compound & symmetry & system & method & bulk modulus K [GPa] \\
\hline
N3 Sn2 Ti5 & R-3m & - & r2SCAN & 165 \\
Al2 Ti3 Zn1 & Cmmm & - & r2SCAN & 114 \\
Al1 In1 N2 V4 & P-6m2 & - & r2SCAN & 161 \\
C4H14CdCl2N2O5S & P2_1 & - & r2SCAN+rVV10 & 27 \\
Ag1 Cr1 O4 Pd1 & Imma & - & r2SCAN+U & 164 \\
Al3 Bi2 P1 & P3m1 & - & PBEsol & 52 \\
Ag1 Ge4 Pt2 & C2/m & - & r2SCAN & 102 \\
Ba1 Cs2 Nb2 O7 & Fmm2 & - & r2SCAN & 49 \\
Cl8 Mg1 Mn3 & R-3m & - & r2SCAN+U+rVV10 & 24 \\
CoTeBr & P21/m & on the lattice of CoTeI & vdW-DF2 & 16 \\
O9 Ta3 Y1 & P1 & - & r2SCAN & 166 \\
Rb8Sb2Se & Immm & - & r2SCAN+rVV10 & 13 \\